Calculated properties

Crystal; Space group; Case; Theory; min. optical phonon freq. at Γ (imag. as negative) [cm^-1]; Mean coefficient of linear thermal expansion at T = 300 K [ppm/°C]; Linear thermal expansion coefficient perpendicular to the c axis at 300 K [ppm/°C]; Linear thermal expansivity along c at 300 K [ppm/°C]; Mode-averaged Grüneisen parameter at T = 300 K; Heat capacity Cp at 300 K [J/(mol K)]; measured
2H-SiC; P63mc; started as wurtzite; PBEsol; 253.4; 2.271; 2.229; 2.354; 0.691; 27.34; "SiC (4H, P63mc): linear thermal expansion coefficient = 4.2 10⁻⁶/K (in the basal plane); SiC (6H, P63mc): heat capacity = 26.8 J/(mol K) (300 K); SiC (phase not stated): linear thermal expansion coefficient = 4.7 10⁻⁶/K (mean value), linear thermal expansion coefficient = 4.68 10⁻⁶/K (along c), Grüneisen parameter = 0.76 (300 K)"